[r2SCAN] intermetallic Hf2MoCo (P4/mmm): E_above_hull = 89 meV/atom, atomization energy per atom = 5.96 eV/atom, density of states at the Fermi level = 0.76 per eV per atom, unrenormalized Sommerfeld coefficient γ0 = 7.12 mJ/(mol K²), ρ_calc = 12.47 g cm⁻³, E_form (SOC) = -0.192 eV/atom
[r2SCAN] intermetallic LaAg3Zn2 (Cmcm): E_above_hull = 37 meV/atom, atomization energy per atom = 2.81 eV/atom, density of states at the Fermi level = 0.37 per eV per atom, unrenormalized Sommerfeld coefficient γ0 = 5.22 mJ/(mol K²), ρ_calc = 8.14 g cm⁻³
[r2SCAN] intermetallic PdPtCu2 (Cmmm): E_above_hull = 10 meV/atom, atomization energy per atom = 4.54 eV/atom, density of states at the Fermi level = 0.60 per eV per atom, unrenormalized Sommerfeld coefficient γ0 = 5.64 mJ/(mol K²), ρ_calc = 13.32 g cm⁻³, E_form (SOC) = -0.137 eV/atom
[r2SCAN] intermetallic WMoCr2 (P4/mmm): E_above_hull = 167 meV/atom, atomization energy per atom = 4.98 eV/atom, density of states at the Fermi level = 0.46 per eV per atom, unrenormalized Sommerfeld coefficient γ0 = 4.32 mJ/(mol K²), ρ_calc = 11.69 g cm⁻³, E_form (SOC) = 0.168 eV/atom
[r2SCAN] Zr2MoRh (Fm-3m): E_above_hull = 40 meV/atom, atomization energy per atom = 6.06 eV/atom, density of states at the Fermi level = 0.74 per eV per atom, unrenormalized Sommerfeld coefficient γ0 = 7.04 mJ/(mol K²), ρ_calc = 8.86 g cm⁻³
[r2SCAN+rVV10] Tl2YPaSe4 (P2/m): E_above_hull = 72 meV/atom, atomization energy per atom = 4.69 eV/atom, density of states at the Fermi level = 0.23 per eV per atom, unrenormalized Sommerfeld coefficient γ0 = 4.40 mJ/(mol K²), ρ_calc = 7.50 g cm⁻³, E_form (SOC) = -1.307 eV/atom
[r2SCAN] intermetallic Sc2ZrAl (P4/mmm): E_above_hull = 58 meV/atom, atomization energy per atom = 4.58 eV/atom, density of states at the Fermi level = 0.80 per eV per atom, unrenormalized Sommerfeld coefficient γ0 = 7.52 mJ/(mol K²), ρ_calc = 3.98 g cm⁻³
[r2SCAN] YScCr2Si2C (Cm): E_above_hull = 38 meV/atom, atomization energy per atom = 5.14 eV/atom, density of states at the Fermi level = 0.37 per eV per atom, unrenormalized Sommerfeld coefficient γ0 = 6.09 mJ/(mol K²), ρ_calc = 4.63 g cm⁻³
[r2SCAN] lithium protactinium hafnium selenide Li4Pa3HfSe8 (R-3m): E_above_hull = 44 meV/atom, atomization energy per atom = 4.73 eV/atom, density of states at the Fermi level = 0.34 per eV per atom, unrenormalized Sommerfeld coefficient γ0 = 12.8 mJ/(mol K²), ρ_calc = 7.03 g cm⁻³, E_form (SOC) = -1.471 eV/atom
[r2SCAN] intermetallic Y3Os (Pnma): E_above_hull = 0.0 meV/atom, atomization energy per atom = 5.36 eV/atom, density of states at the Fermi level = 0.70 per eV per atom, unrenormalized Sommerfeld coefficient γ0 = 6.56 mJ/(mol K²), ρ_calc = 7.06 g cm⁻³, E_form (SOC) = -0.225 eV/atom
[r2SCAN] scandium hafnium phosphide ScHf2P3 (Pnma): E_above_hull = 28 meV/atom, atomization energy per atom = 5.99 eV/atom, density of states at the Fermi level = 0.36 per eV per atom, unrenormalized Sommerfeld coefficient γ0 = 5.16 mJ/(mol K²), ρ_calc = 7.59 g cm⁻³, E_form (SOC) = -1.503 eV/atom
[r2SCAN+rVV10] AgTeSe3 (C2/m): E_above_hull = 93 meV/atom, atomization energy per atom = 2.72 eV/atom, density of states at the Fermi level = 0.25 per eV per atom, unrenormalized Sommerfeld coefficient γ0 = 3.00 mJ/(mol K²), ρ_calc = 5.52 g cm⁻³, E_form (SOC) = 0.036 eV/atom
[r2SCAN] YAu8In2 (C2/m): E_above_hull = 57 meV/atom, atomization energy per atom = 3.63 eV/atom, density of states at the Fermi level = 0.29 per eV per atom, unrenormalized Sommerfeld coefficient γ0 = 7.5 mJ/(mol K²), ρ_calc = 14.99 g cm⁻³, E_form (SOC) = -0.330 eV/atom
[r2SCAN] intermetallic V7Ni (I4/mmm): E_above_hull = 22 meV/atom, atomization energy per atom = 4.73 eV/atom, density of states at the Fermi level = 0.85 per eV per atom, unrenormalized Sommerfeld coefficient γ0 = 16.08 mJ/(mol K²), ρ_calc = 6.72 g cm⁻³
[r2SCAN] intermetallic BaSrMg2 (P4/mmm): E_above_hull = 49 meV/atom, atomization energy per atom = 1.85 eV/atom, density of states at the Fermi level = 0.88 per eV per atom, unrenormalized Sommerfeld coefficient γ0 = 8.32 mJ/(mol K²), ρ_calc = 2.88 g cm⁻³
[r2SCAN] scandium palladium germanide Sc6PdGe2 (P-62m): E_above_hull = 62 meV/atom, atomization energy per atom = 4.71 eV/atom, density of states at the Fermi level = 0.54 per eV per atom, unrenormalized Sommerfeld coefficient γ0 = 11.52 mJ/(mol K²), ρ_calc = 4.63 g cm⁻³
[r2SCAN] CrMnFe2 (Immm): E_above_hull = 52 meV/atom, atomization energy per atom = 3.96 eV/atom, density of states at the Fermi level = 0.39 per eV per atom, unrenormalized Sommerfeld coefficient γ0 = 3.64 mJ/(mol K²), ρ_calc = 7.31 g cm⁻³
[r2SCAN] Mg9InBi2 (P4/mmm): E_above_hull = 53 meV/atom, atomization energy per atom = 1.98 eV/atom, density of states at the Fermi level = 0.33 per eV per atom, unrenormalized Sommerfeld coefficient γ0 = 9.4 mJ/(mol K²), ρ_calc = 4.47 g cm⁻³, E_form (SOC) = -0.103 eV/atom
[r2SCAN] Chevrel LiMo6Se8: E_above_hull = 25 meV/atom, atomization energy per atom = 4.40 eV/atom, density of states at the Fermi level = 0.64 per eV per atom, unrenormalized Sommerfeld coefficient γ0 = 22.6 mJ/(mol K²), ρ_calc = 6.43 g cm⁻³
[r2SCAN] Bi2FeSbO8 (Cmmm): E_above_hull = 137 meV/atom, atomization energy per atom = 4.13 eV/atom, density of states at the Fermi level = 0.21 per eV per atom, unrenormalized Sommerfeld coefficient γ0 = 5.9 mJ/(mol K²), ρ_calc = 7.63 g cm⁻³, E_form (SOC) = -1.164 eV/atom
[r2SCAN] FeIr5In4 (P4/mmm): E_above_hull = 72 meV/atom, atomization energy per atom = 5.13 eV/atom, density of states at the Fermi level = 0.37 per eV per atom, unrenormalized Sommerfeld coefficient γ0 = 8.7 mJ/(mol K²), ρ_calc = 15.19 g cm⁻³, E_form (SOC) = -0.122 eV/atom
[r2SCAN] intermetallic YScGa (P-62m): E_above_hull = 0.0 meV/atom, atomization energy per atom = 4.23 eV/atom, density of states at the Fermi level = 0.53 per eV per atom, unrenormalized Sommerfeld coefficient γ0 = 3.75 mJ/(mol K²), ρ_calc = 4.71 g cm⁻³
[r2SCAN] copper nickel telluride Cu2NiTe4 (Imma): E_above_hull = 65 meV/atom, atomization energy per atom = 3.16 eV/atom, density of states at the Fermi level = 0.64 per eV per atom, unrenormalized Sommerfeld coefficient γ0 = 10.57 mJ/(mol K²), ρ_calc = 7.10 g cm⁻³, E_form (SOC) = -0.085 eV/atom
[r2SCAN] intermetallic CrMn (Imma): E_above_hull = 22 meV/atom, atomization energy per atom = 3.34 eV/atom, density of states at the Fermi level = 0.45 per eV per atom, unrenormalized Sommerfeld coefficient γ0 = 2.12 mJ/(mol K²), ρ_calc = 6.23 g cm⁻³